Simulation summary

crystal, symmetry, case, method, thermoelectric power from the band structure alone for 10¹⁹ electrons/cm³ at 600 K [uV/K], conductivity effective mass m*c for 10¹⁹ cm⁻³ n-type doping at 600 K [m_0], "electron Fermi-surface complexity factor (carrier density 10¹⁹ cm⁻³, T = 600 K)", peak thermoelectric power factor (PF) for electrons at 600 K with a constant relaxation time of 10 fs [μW/(cm K²)], "n-type PF_max (best axis, 600 K, τ = 10 fs) [μW/(cm K²)]", "thermoelectric power factor (PF) anisotropy ratio, best/worst axis, with electron doping optimized for the best axis (T = 600 K)"
KSnSb, P63mc, "temperature: 600, bands: hse06, doping: 19", "Boltzmann transport at a constant relaxation time (r²SCAN's bands fitted to HSE06's, with spin-orbit coupling)", -374, 0.25, 7.0, 44.0, 53.2, 2.1